First-principles data

ScAgCuAl (F-43m, No. 216); DFT-HSE06; lowest zone-center optical phonon frequency (negative if imaginary) 104.5 cm-1